Simulation summary

| Crystal | Space group | Theory | Remark | Result | measured |
|---|---|---|---|---|---|
| AuNpO₂(TeO₃)₂ | C2/m, #12 | r2SCAN shifted to the HSE06 gap + spin-orbit coupling | - | static index of refraction (electronic only) 2.46; ε∞ 6.05; n(589 nm) 2.10; Δn (long-wavelength limit) 0.332; birefringence at 589 nm 0.131; direct absorption onset at α = 1 μm⁻¹ 1.39 eV | - |
| K₂CaPuO₆ | Fm3̄m, #225 | r2SCAN shifted to the HSE06 gap + spin-orbit coupling | - | static index of refraction (electronic only) 2.04; ε∞ 4.15; n(589 nm) 2.26; direct absorption onset at α = 1 μm⁻¹ 2.17 eV; calculated optical absorption onset relative to Eg 0.00 eV; direct absorption onset at α = 10 μm⁻¹ 3.54 eV | - |
| MgTiIrIn | F4̄3m, #216 | r2SCAN shifted to the HSE06 gap | - | static index of refraction (electronic only) 4.36; ε∞ 19.0; n(589 nm) 6.15; direct absorption onset at α = 1 μm⁻¹ 1.68 eV; calculated optical absorption onset relative to Eg 0.44 eV; direct absorption onset at α = 10 μm⁻¹ 1.83 eV | - |
| AuV2S4 | Imm2 | r2SCAN shifted to the HSE06 gap | - | static index of refraction (electronic only) 3.44; ε∞ 11.9; n(589 nm) 3.15; Δn (long-wavelength limit) 0.539; birefringence at 589 nm 0.345; direct absorption onset at α = 1 μm⁻¹ 1.28 eV | - |
| C₁₄H₂₀CoN₁₀O₈ | P1̄, #2 | r2SCAN+rVV10 shifted to the HSE06 gap | - | static index of refraction (electronic only) 1.66; ε∞ 2.76; n(589 nm) 1.68; Δn (long-wavelength limit) 0.296; birefringence at 589 nm 0.316; Abbe's number 47 | - |
| Y₂CS | R3̄m, #166 | r2SCAN shifted to the HSE06 gap | - | static index of refraction (electronic only) 3.55; ε∞ 12.6; n(589 nm) 3.17; Δn (long-wavelength limit) 0.303; birefringence at 589 nm 0.298; direct absorption onset at α = 1 μm⁻¹ 0.74 eV | - |
| Cs₄CaSn₃Br₁₂ | Im3̄m, #229 | r2SCAN shifted to the HSE06 gap + spin-orbit coupling | - | static index of refraction (electronic only) 2.17; ε∞ 4.72; n(589 nm) 2.70; direct absorption onset at α = 1 μm⁻¹ 1.77 eV; calculated optical absorption onset relative to Eg 0.13 eV; direct absorption onset at α = 10 μm⁻¹ 2.27 eV | - |
| Tl₂BaBe₂F₈ | R3̄m, #166 | r2SCAN+rVV10 shifted to the HSE06 gap | - | static index of refraction (electronic only) 1.68; ε∞ 2.84; n(589 nm) 1.71; Δn (long-wavelength limit) 0.022; birefringence at 589 nm 0.027; Abbe's number 39 | - |
| TlAlTiO4 | Imm2 | r2SCAN shifted to the HSE06 gap | - | static index of refraction (electronic only) 1.87; ε∞ 3.50; n(589 nm) 1.91; Δn (long-wavelength limit) 0.043; birefringence at 589 nm 0.047; Abbe's number 29 | - |
| K2CuIBr6 | I4/mmm | r2SCAN+rVV10 shifted to the HSE06 gap | - | static index of refraction (electronic only) 3.85; ε∞ 14.8; Δn (long-wavelength limit) 2.400; birefringence at 589 nm 1.383; direct absorption onset at α = 1 μm⁻¹ 0.67 eV | - |
| titanium dioxide | I4/mmm, #139 | r2SCAN shifted to the HSE06 gap | - | static index of refraction (electronic only) 2.25; ε∞ 5.07; n(589 nm) 2.34; Δn (long-wavelength limit) 0.087; birefringence at 589 nm 0.095; Abbe's number 19 | TiO2 (phase not stated): refractive index = 2.586; TiO2 (rutile, P42/mnm): electronic permittivity = 7 (single crystal, direction not clearly stated), size of the birefringence = 0.287 (at 589 nm) |
| SrZn₂F₆ | P3̄1m, #162 | r2SCAN shifted to the HSE06 gap | - | static index of refraction (electronic only) 1.45; ε∞ 2.10; n(589 nm) 1.45; Δn (long-wavelength limit) 0.007; birefringence at 589 nm 0.007; Abbe's number 98 | - |
| magnesium dimolybdate | P2₁/c, #14 | r2SCAN shifted to the HSE06 gap | The DFT code lacked the memory to interpolate this spectrum, and summed it over its coarse mesh of k-points alone, so its values can be far off | static index of refraction (electronic only) 1.90; ε∞ 3.61; n(589 nm) 1.95; Δn (long-wavelength limit) 0.089; birefringence at 589 nm 0.092; Abbe's number 27 | - |
| Cs₂LiLaF₆ | Fm3̄m, #225 | r2SCAN shifted to the HSE06 gap | - | static index of refraction (electronic only) 1.52; ε∞ 2.31; n(589 nm) 1.53; Abbe's number 93; direct absorption onset at α = 1 μm⁻¹ 9.62 eV; calculated optical absorption onset relative to Eg 0.43 eV | - |
| C16H15IN2 | P-1 | r2SCAN+rVV10 shifted to the HSE06 gap | - | static index of refraction (electronic only) 2.04; ε∞ 4.17; n(589 nm) 2.41; Δn (long-wavelength limit) 0.832; birefringence at 589 nm 1.546; direct absorption onset at α = 1 μm⁻¹ 2.47 eV | - |
| CaEu(OH)₂Cl₂ | P3m1, #156 | r2SCAN shifted to the HSE06 gap | - | static index of refraction (electronic only) 1.73; ε∞ 2.99; n(589 nm) 1.78; Δn (long-wavelength limit) 0.044; birefringence at 589 nm 0.069; Abbe's number 16 | - |
| C8H8NO9Pr | P-1 | r2SCAN+rVV10 shifted to the HSE06 gap | - | static index of refraction (electronic only) 1.77; ε∞ 3.13; n(589 nm) 1.82; Δn (long-wavelength limit) 0.285; birefringence at 589 nm 0.327; Abbe's number 22 | - |
| Cs₃TlMg₂Br₈ | P3̄m1, #164 | r2SCAN shifted to the HSE06 gap + spin-orbit coupling | - | static index of refraction (electronic only) 1.73; ε∞ 3.01; n(589 nm) 1.77; Δn (long-wavelength limit) 0.051; birefringence at 589 nm 0.056; Abbe's number 26 | - |
| MgGeTeO₆ | P3̄1c, #163 | r2SCAN shifted to the HSE06 gap | - | static index of refraction (electronic only) 1.84; ε∞ 3.38; n(589 nm) 1.86; Δn (long-wavelength limit) 0.082; birefringence at 589 nm 0.085; Abbe's number 51 | - |
| NiFeV4O12 | C2 | r2SCAN+U shifted to the HSE06 gap | - | static index of refraction (electronic only) 2.21; ε∞ 4.90; n(589 nm) 2.22; Δn (long-wavelength limit) 0.161; birefringence at 589 nm 0.168; direct absorption onset at α = 1 μm⁻¹ 1.82 eV | - |
| LiPaAsN | P4/nmm | r2SCAN shifted to the HSE06 gap | - | static index of refraction (electronic only) 3.99; ε∞ 15.9; n(589 nm) 4.34; Δn (long-wavelength limit) 0.545; birefringence at 589 nm 0.009; direct absorption onset at α = 1 μm⁻¹ 0.71 eV | - |
| CuHfF6 | Fm-3m | r2SCAN shifted to the HSE06 gap | - | static index of refraction (electronic only) 1.42; ε∞ 2.01; n(589 nm) 1.43; Abbe's number 67; direct absorption onset at α = 1 μm⁻¹ 4.49 eV; calculated optical absorption onset relative to Eg 0.18 eV | - |
| MnGe₂I₆ | P3̄1m, #162 | r2SCAN+U+rVV10 shifted to the HSE06 gap | - | static index of refraction (electronic only) 2.59; ε∞ 6.73; n(589 nm) 2.84; Δn (long-wavelength limit) 0.126; birefringence at 589 nm 0.192; Abbe's number 7.9 | - |
| Bi₄(Te₂O₁₀)(IO₃)₂Cl₂ | Cc, #9 | r2SCAN shifted to the HSE06 gap | - | static index of refraction (electronic only) 2.11; ε∞ 4.43; n(589 nm) 2.17; Δn (long-wavelength limit) 0.060; birefringence at 589 nm 0.069; Abbe's number 23 | - |